We ran r²SCAN on the (100) surface of CaCu3O4 [Pm-3n] (ending in half a plane of CaCu2 over CuO4) and found that its outer atoms move out from slab middle (Ca) is -0.13 Å and its outer atoms move out from slab middle (Cu) is -0.92 Å.
When the (100) surface of lithium tetrachlorogallate [P2₁/c] (Cl-terminated, with GaCl beneath) is calculated with r²SCAN, the outer atoms move out from slab middle (Cl) is -0.03 Å.